Computed values

Task: estimate the HSE06+SOC result for electrons in strontium calcium oxide Sr<sub>3</sub>CaO<sub>4</sub> in Pm-3m.
Answer: S (300 K, doping 1e+18 cm⁻³) -521 μV K⁻¹, S (300 K, doping 1e+19 cm⁻³) -325 μV K⁻¹, S (300 K, doping 1e+20 cm⁻³) -144 μV K⁻¹ and S (300 K, doping 1e+21 cm⁻³) -36 μV K⁻¹

Task: estimate the r2SCAN+SOC result for electrons in P<sub>2</sub>Se<sub>6</sub>Si in R3.
Answer: S (300 K, doping 1e+18 cm⁻³) -322 μV K⁻¹, S (300 K, doping 1e+19 cm⁻³) -144 μV K⁻¹, S (300 K, doping 1e+20 cm⁻³) -43 μV K⁻¹ and S (300 K, doping 1e+21 cm⁻³) -75 μV K⁻¹

Q: What does HSE06+SOC give for electrons in Ag5BiSe4 in Immm?
A: The S (300 K, doping 1e+18 cm⁻³) is -467 μV K⁻¹, the S (300 K, doping 1e+19 cm⁻³) is -269 μV K⁻¹, the S (300 K, doping 1e+20 cm⁻³) is -84 μV K⁻¹ and the S (300 K, doping 1e+21 cm⁻³) is -40 μV K⁻¹.

Task: estimate the HSE06+SOC result for holes in bismuth scandium sulfide BiScS<sub>3</sub> in P2<sub>1</sub>/m.
Answer: S (300 K, doping 1e+18 cm⁻³) 508 μV K⁻¹, S (300 K, doping 1e+19 cm⁻³) 313 μV K⁻¹, S (300 K, doping 1e+20 cm⁻³) 137 μV K⁻¹ and S (300 K, doping 1e+21 cm⁻³) 21 μV K⁻¹